revTPSS run on Fe2CoPt2 (I4mm) (remark: another spin order may be lower) finished: magnetic moment = 7.99 μB/formula unit
DFT-HSE06 run on CsTaW3O12 (R-3) finished: magnetic moment = 0.00 μB/formula unit
r²SCAN+rVV10 run on NdGaSi2O7 (P21/c) (remark: 4f moments left out) finished: magnetic moment = 0.00 μB/formula unit
HSE03 run on Co2Ag2Ru (I4mm) (remark: another spin order may be lower) finished: magnetic moment = 5.72 μB/formula unit
DFT-r2SCAN run on KGaF4 (P-6) finished: magnetic moment = 0.00 μB/formula unit
r²SCAN+rVV10 run on Pu2IBr3 (C2/m) finished: magnetic moment = 0.00 μB/formula unit
DFT-r2SCAN run on Ru4Si3 (Pnma) finished: magnetic moment = 0.00 μB/formula unit
vdW-DF-cx run on NbTe5 (Cmcm) finished: magnetic moment = 0.00 μB/formula unit
r²SCAN+rVV10 run on Cr2MnZnF8 (C2/m) (remark: not the ground state) finished: magnetic moment = 13.00 μB/formula unit
DFT-PBE run on Mg2GeO4 (Fd-3m) finished: magnetic moment = 0.00 μB/formula unit
PBE+U run on V3Mn3O8 (R-3m) (remark: another spin order may be lower) finished: magnetic moment = 20.01 μB/formula unit
DFT-r2SCAN run on MnPd12Cu6 (R-3) (remark: the magnetic order is undecided) finished: magnetic moment = 5.50 μB/formula unit
DFT-r2SCAN run on BaAu3Zn2 (P6/mmm) finished: magnetic moment = 0.00 μB/formula unit
DFT-r2SCAN run on Zn4MoN4 (R-3m) (remark: the magnetic order is undecided) finished: magnetic moment = 0.82 μB/formula unit
DFT-r2SCAN run on FeAlB (Pmma) finished: magnetic moment = 0.65 μB/formula unit
DFT-r2SCAN run on Ir3Ge (I4/mcm) finished: magnetic moment = 0.00 μB/formula unit
r²SCAN+rVV10 run on RuCo3Si4 (R3) (remark: other calculations of this phase find no net moment) finished: magnetic moment = 1.29 μB/formula unit
DFT (LDA) run on VNiSi (F-43m) (remark: another spin order may be lower) finished: magnetic moment = 0.87 μB/formula unit
r²SCAN+rVV10 run on ZnCN2 (R-3m) finished: magnetic moment = 0.00 μB/formula unit
PBE+U run on Eu5Ni6Pb4Sn14 (F-43m) (remark: another spin order may be lower) finished: magnetic moment = 35.58 μB/formula unit
LAK run on C14 HfMn2 (P63/mmc) (remark: in its own antiferromagnetic order) finished: magnetic moment = 0.00 μB/formula unit
r²SCAN+U run on KNiOs2O8 (C2/m) finished: magnetic moment = 0.00 μB/formula unit
DFT-PBE run on Hf5Ir13Cu2 (P4/mmm) finished: magnetic moment = 0.00 μB/formula unit
r²SCANh run on In24Al7SbP32 (P-43m) finished: magnetic moment = 0.00 μB/formula unit